Simulation summary

Cs2La2ZnCdTe6 (space group Amm2) by r²SCAN → unit cell volume 969.4 Å³, number of formula units Z 2
Mg3ZnSe4 (space group P-43m) by r2SCAN+rVV10 → unit cell volume 201.0 Å³, number of formula units Z 1
Pb31FeSe32 (space group Fmm2) by r2SCAN+rVV10 → unit cell volume (Z = 4) 7360 Å³
Cu2RhPt (space group I4/mmm) by SevenNet-l3i5 (machine-learned potential) (remark: doubtful: it relaxed to a cell whose proportions differ from the given one's by over 8%) → unit cell volume (8 atoms) 107.8 Å³, volume per atom 13.48 Å³
LiSi2 (space group P-3m1) by PBEsol → unit cell volume (3 atoms) 53.96 Å³
RbCd4SnAs2 (space group R-3m) by PBEsol → unit cell volume (hexagonal axes, 24 atoms) 659.0 Å³, volume per atom 27.46 Å³
VNbO4 (space group Imm2) by PBE → unit cell volume 216.8 Å³, number of formula units Z 2, volume per atom 18.06 Å³
GaAl2PAs2 (space group Imm2) by PET-OMAD-S (machine-learned potential) → unit cell volume 263.5 Å³, number of atoms in the cell 12